Within PBEsol, Al₃Ga₃N₅As [#156] is found to have a conventional cell volume (Z = 1) of 154.2 Å³.
Within r²SCAN, nitratine (sodium nitrate) is found to have a conventional cell volume (hexagonal axes) of 365.7 Å³, a number of atoms in the cell of 30 and a volume per atom of 12.19 Å³.
LaIr2Ge2 [P4/nmm] was studied in r²SCAN, where its conventional cell volume (10 atoms) equals 187.0 Å³.
Within PET-OMAD-S (machine-learned potential), ordered GaAs₀.₇₅Sb₀.₂₅ [#215] is found to have a conventional cell volume (8 atoms) of 192.9 Å³ and a volume per atom of 24.12 Å³.
Within r²SCAN, MoRuGa₂Si₂ [#22] is found to have a conventional cell volume of 331.0 Å³ and a number of atoms in the cell of 24.
Within r²SCAN+rVV10, Na₂AuSb [#63] is found to have a conventional cell volume of 401.8 Å³ and a number of formula units Z of 4.
Within r²SCAN, B1 potassium fluoride is found to have a conventional cell volume (Z = 4) of 150.4 Å³.
TiWRuAl₃ [#38] was studied in SevenNet-0 (machine-learned potential), where its conventional cell volume equals 180.8 Å³ and its number of formula units Z equals 2.
Within r²SCAN, HfZn₂Ga₂ [#63] is found to have a conventional cell volume (Z = 4) of 320.6 Å³.
LaGaOI2 [P4/nmm] was studied in rev-vdW-DF2, where its conventional cell volume equals 286.8 Å³ and its number of formula units Z equals 2.
Within r²SCAN, La₃Au₃Sb₄ [#220] is found to have a conventional cell volume of 1065 Å³ and a number of formula units Z of 4.
Within r²SCAN+rVV10, Na₂BaO₂ [#164] is found to have a conventional cell volume (Z = 1) of 83.05 Å³.
Ba₃ZnO₄ [#167] was studied in MACE-MPA-0 (machine-learned potential), where its conventional cell volume (hexagonal axes, 48 atoms) equals 933.1 Å³.
Ta₃Ti [#225] was studied in r²SCAN, where its conventional cell volume equals 284.2 Å³ and its number of atoms in the cell equals 16.
Within PBEsol, In4P2AsSb [P3m1] is found to have a conventional cell volume of 225.9 Å³ and a number of atoms in the cell of 8.
Mg₂La [#227] was studied in PBE, where its conventional cell volume (Z = 8) equals 676.0 Å³.
Sr₄AuIn₃ [#25] was studied in vdW-DF2, where its conventional cell volume equals 291.4 Å³ and its number of formula units Z equals 1.
Zn5TeSe4 [I-4] was studied in r²SCAN, where its conventional cell volume equals 476.4 Å³ and its number of formula units Z equals 2.
Within PET-OMAD-S (machine-learned potential), wurtzite CdTe [P63mc] is found to have a conventional cell volume of 137.1 Å³ and a number of formula units Z of 2.
KAuS [#63] was studied in r²SCAN+rVV10, where its conventional cell volume equals 354.8 Å³, its number of formula units Z equals 4 and its volume per atom equals 29.57 Å³.
CsK2NiF5 [P4/mbm] was studied in PBE+U, where its conventional cell volume equals 345.1 Å³ and its number of atoms in the cell equals 18.
InScZnO4 [R3m] was studied in PBEsol, where its conventional cell volume (hexagonal axes, 21 atoms) equals 262.7 Å³ and its volume per atom equals 12.51 Å³.
Within GFN1-xTB (tight binding), GaAlP₂ [#11] is found to have a conventional cell volume of 184.4 Å³ and a number of formula units Z of 2.
Within r²SCAN, InTi₄N₃ [#194] is found to have a conventional cell volume of 189.0 Å³ and a number of formula units Z of 2.
Within LDA, TiMoS₄ [#160] is found to have a conventional cell volume (hexagonal axes, 18 atoms) of 305.9 Å³ and a volume per atom of 16.99 Å³.
Within r²SCAN+rVV10, BiInSe₂S [#62] is found to have a conventional cell volume of 531.0 Å³ and a number of formula units Z of 4.
Ni₃Ag₃Sn₂ [#6] was studied in LDA, where its conventional cell volume equals 119.5 Å³, its number of atoms in the cell equals 8 and its volume per atom equals 14.94 Å³.
Within r²SCAN, La₂ZnScSe₅ [#36] is found to have a conventional cell volume of 882.7 Å³ and a number of atoms in the cell of 36.
Within SevenNet-l3i5 (machine-learned potential), LaAgO [#129] is found to have a conventional cell volume of 135.3 Å³, a number of formula units Z of 2 and a volume per atom of 22.56 Å³.
Within r²SCAN, Cu2HgIn2Se4S [Cm] is found to have a conventional cell volume (Z = 2) of 495.3 Å³.
Within r²SCAN, Hf6ZnSb2 [P-62m] is found to have a conventional cell volume (Z = 1) of 189.1 Å³.
ZnGeSe2 [R3m] was studied in r²SCAN+rVV10, where its conventional cell volume (hexagonal axes) equals 283.6 Å³ and its number of formula units Z equals 3.